BaZn₂O₃ (Immm) by r²SCAN => magnetic moment 0.00 μB per atom
a-W₂₅O₇₅, Ce at the W position (CeW) by HSE (remark: this method missed its lab check; a learned potential made the glass; often inside a band) => standard deviation over sites of the vertical level above valence band (charge -2 to -3) 0.13 eV
Hf2CuGa3 (Cm) by Meep, on r2SCAN => wire-grid extinction ratio at 365 nm 33.5 dB, wire-grid transmittance at 365 nm 65 %
Zr₂MoB₂ (P4/mbm) by r²SCAN => plasma frequency 4.51 eV, rms Fermi velocity 4.54 ×10⁵ m/s, resistivity times mean free path 11.6 ×10⁻¹⁶ Ω m², lowest plasma frequency 3.86 eV, highest plasma frequency 5.60 eV, resistivity times mean free path along best axis 7.54 ×10⁻¹⁶ Ω m²